Simulation summary

C10H8Br2CdCl2N2 (space group P2_1/c, #14) / r2SCAN+rVV10 shifted to the HSE06 gap / direct optical absorption onset E_onset at 1 μm⁻¹: 4.60 eV / calculated onset–gap separation (E_onset − E_gap): 0.44 eV / direct optical absorption onset E_onset at 10 μm⁻¹: 5.01 eV / coefficient of direct absorption for 589 nm light: 0.00 per μm / theoretical maximum power conversion efficiency of a 0.5 μm thick solar cell from direct absorption: 0.0 %
Ni2 P2 Sr1 Y1 (space group P6_3/mmc, #194) / r2SCAN / 4d-projected local density of states at the Fermi level per eV per strontium atom: 0.13 / 4d-projected local density of states at the Fermi level per eV per yttrium atom: 0.30 / 3d-projected local density of states at the Fermi level per eV per nickel atom: 0.37 / 3p-projected local density of states at the Fermi level per eV per phosphorus atom: 0.21
Au2 In1 Y3 (space group P4/mmm, #123), under biaxial strain of +2% in the (100) plane / PET-OMat-S (machine-learned potential) / lowest zone-center optical phonon frequency (negative if imaginary): 41.32 1/cm
Cd3GeS3Te (space group Amm2), -4.5% biaxial strain in the (001) plane, other dimensions held / HSE06 / nearest-neighbor distance averaged over all atoms: 2.530 Å / shortest Te nearest-neighbour distance: 2.734 Å / longest Te–neighbour distance in the first coordination sphere: 2.764 Å
CaZnSn2 (space group R3m) / r2SCAN / mass density: 5.34 g/cm³ / decomposition energy (negative if stable): 42 meV/atom / E_coh: 2.92 eV/atom / total density of states (TDOS) at E_F: 0.11 per eV per atom
H6 Ir1 Y1 (space group R-3m, #166) / HSE06 / calculated min. direct gap: 3.79 eV / calculated E_gap with SO coupling: 2.59 eV / calculated SOC-corrected minimum direct gap: 3.42 eV
Fe1 In2 Zr6 (space group P-62m, #189) / r2SCAN / mass density: 7.146 g/cm³ / nearest-neighbor distance averaged over all atoms: 2.836 Å / unit-cell parameter a: 8.121 Å / lattice parameter c: 3.388 Å / mean Fe-site bond distance (CN = 6): 2.582 Å
Ba1 Mn1 Se4 Sr2 (space group Cmcm, #63) / r2SCAN+rVV10 / energy above the convex hull: 39 meV/atom / E_coh: 4.55 eV/atom / mass density: 4.73 g/cm³
Al1 Hf4 Si1 (space group I422, #97) / r2SCAN / unscreened plasma energy of the conduction electrons: 3.27 eV / lowest principal unscreened plasma frequency: 2.91 eV / lowest plasmon frequency: 17.26 eV / absorptance averaged over the solar spectrum in the opaque limit: 47 % / luminous transmittance of a 10 nm thick film: 28 % / bandwidth of hyperbolic dispersion: 0.00 eV
In5Sb3Te3 (space group Pmm2) / HSE06 / mass density: 5.439 g/cm³ / nearest-neighbor distance averaged over all atoms: 2.797 Å / unit-cell parameter a: 4.554 Å / unit-cell edge length b: 13.65 Å / lattice parameter c: 6.496 Å / mean In-site bond distance (CN = 4): 2.826 Å
Al2 Ni1 Ti6 (space group P-62m, #189) / r2SCAN / calculated bandgap: 0.00 eV
Cs1 O8 P2 Pu1 (space group P-3, #147) / r2SCAN+U / cell volume per atom: 17.4 Å³/atom